First-principles data

Formula, Space group, System, Theory, Remark, Electron effective mass m* [m0]
H2IKSe, #51, -, r2SCAN+rVV10, -, 0.41
InLiS2, #115, -, TM, -, 0.24
AsGaIn4P4, #160, -, r²SCAN, -, 0.08
CaMgS3Sr, #15, -, GGA-PBEsol, doubtful, 0.42
SrO2, C2/c, +1.5% shear strain between [010] and [001], M06-SX, doubtful: the differences between the cells may be largely numerical noise or rounding, 0.89
HfN6Na2Zr3, #8, -, r²SCAN, doubtful, 0.73
GeO8Si2Sn, #1, -, r²SCAN, -, 0.67
Ge3H3O6Sc, #160, at 6 GPa, GLLB-SC, -, 0.77
Cu2O8Pd3, #12, -, r²SCAN, -, 2.80
Cl4CsRb2Tl, #10, -, r2SCAN+rVV10, -, 0.74
BaClLaO2, #99, -, BLYP, -, 0.56
AlGaMgSe2Te2, #1, -, r²SCAN, doubtful, 0.45
Br3ClCs2Pd, #38, -, r2SCAN+SOC, doubtful, 1.23
SrNpVO6, P312, -, r²SCAN, -, 3.10
CaF6Rb2Zn, #225, -, rev-vdW-DF2, -, 0.51
Cd2InO6Sb, #146, "+2.25% uniaxial strain along [0001], other dimensions held", HSE06, -, 0.20
Cl6NiPd, #163, -, r2SCAN+U+rVV10, -, 4.70
MnO4W, #13, -, r²SCAN, not the ground state; doubtful, 2.48
Ge2KLaO6, #44, -, r²SCAN, -, 0.22
BLi3O7SiSn, #11, -, r²SCAN, -, 0.58
I6O18TiTl2, #148, -, r²SCAN, -, 4.80
BiCs2Rb, #194, -, r2SCAN+rVV10, -, 0.17
AlB2N3, #8, at 1.5 GPa, GLLB-SC, -, 1.03
Rb2Ag2SiS4, C2/c, -, r2SCAN+rVV10, -, 0.37
C5H10N2Se2, C2/c, on the lattice of C5H10N2S2, rVV10, -, 3.36
AgLaSe2, #113, -, r2SCAN+rVV10, -, 0.32
GeRbSe4Sm, #19, -, r2SCAN+rVV10, -, 1.00
Bi7O24Ti6Y, #1, -, r²SCAN, -, 1.30
F6H6O2Zr, #15, -, r2SCAN+rVV10, -, 37.00
Br8K3RbTl4, #166, -, r2SCAN+rVV10, -, 0.45
AlIr2SbTa2, #122, -, r²SCAN, -, 0.32
CuNbO3, #12, -, r²SCAN, doubtful, 2.01